First-principles data

Task: estimate the r²SCAN result for Nb2CAs MAX phase (P63/mmc).
Answer: conventional cell volume 115.0 Å³ and number of atoms in the cell 8

Q: What does r2SCAN+rVV10 give for Zr2NiAs (P21/m)?
A: The conventional cell volume is 139.9 Å³ and the number of atoms in the cell is 8.

Q: What does GGA-PBEsol give for B2Al2P3Sb (R3m)?
A: The conventional cell volume (hexagonal axes) is 399.5 Å³, the number of formula units Z is 3 and the volume per atom is 16.65 Å³.

Task: estimate the r2SCAN+U+rVV10 result for Tl2CoI4 (P21).
Answer: conventional cell volume 543.1 Å³ and number of atoms in the cell 14

Task: estimate the r²SCAN result for BaFe2AsN2 (P21/m).
Answer: conventional cell volume 217.8 Å³, number of atoms in the cell 12 and volume per atom 18.15 Å³

Q: What does r²SCAN give for Mg2Si2As3P (C2)?
A: The conventional cell volume is 363.5 Å³, the number of formula units Z is 2 and the volume per atom is 22.72 Å³.

Q: What does r²SCAN give for Rh7Ni (Immm)?
A: The conventional cell volume (Z = 2) is 215.3 Å³.

Task: estimate the PBE+D3(BJ) result for BaSnF4 (P4/nmm).
Answer: conventional cell volume (12 atoms) 208.8 Å³